Calculated properties

At the DFT (r2SCAN) level, RbMn7Ge2 [Cmcm] shows a unit cell volume (40 atoms) of 821.6 Å³ and a volume per atom of 20.54 Å³.
According to TPSS, hexagonal ZrSiC2 [P6_3mc] has a unit cell volume (8 atoms) of 107.4 Å³.
According to DFT (PBEsol), tetragonal ScTaAu8 [P4/m] has a unit cell volume of 170.3 Å³, a number of atoms in the cell of 10 and a volume per atom of 17.03 Å³.
According to hybrid DFT (HSE06), tetragonal RbSrCl2Br [P4/mbm] has a unit cell volume (Z = 2) of 360.6 Å³ and a volume per atom of 36.06 Å³.
According to DFT (PBEsol), hexagonal Sn2PbTe3 [P6_322] has a unit cell volume (12 atoms) of 388.6 Å³.
According to DFT-LDA, tetragonal LaCuP2 [I-4m2] has a unit cell volume (Z = 2) of 146.2 Å³.
At the rVV10 level, 3R-MoSe2 shows a unit cell volume (hexagonal axes) of 191.6 Å³ and a number of formula units Z of 3.
At the hybrid DFT (HSE06) level, tetragonal Zn5GaSn [P4/mmm] shows a unit cell volume of 130.0 Å³ and a number of atoms in the cell of 7.
At the SevenNet-0 (machine-learned potential) level, cubic Ca6SnPbNF [F-43m] shows a unit cell volume (40 atoms) of 968.2 Å³ and a volume per atom of 24.20 Å³.
According to MACE-MPA-0 (machine-learned potential), hexagonal Ni4InGa [P-6m2] has a unit cell volume of 78.24 Å³, a number of formula units Z of 1 and a volume per atom of 13.04 Å³.
According to PBE0-1/3+SOC, wurtzite Si0.5Ge0.5 has a unit cell volume of 84.63 Å³, a number of atoms in the cell of 4 and a volume per atom of 21.16 Å³.
At the SCAN level, TiNbC [R3m] shows a unit cell volume (hexagonal axes, 9 atoms) of 123.4 Å³.
At the DFT (PBEsol) level, Cr4AlGa [Cmmm] shows a unit cell volume of 145.6 Å³ and a number of atoms in the cell of 12.
According to DFT (PBEsol), AlNiCu4 [P4/mmm] (remark: doubtful: it relaxed to a cell whose proportions differ from the given one's by over 8%) has a unit cell volume (Z = 1) of 69.64 Å³ and a volume per atom of 11.61 Å³.
At the r2SCAN+rVV10 level, AcCl [P63/mmc] shows a unit cell volume of 116.6 Å³ and a number of atoms in the cell of 4.
At the DFT (PBE) level, orthorhombic Cu3CSe [Pmmm] shows a unit cell volume of 70.08 Å³, a number of atoms in the cell of 5 and a volume per atom of 14.02 Å³.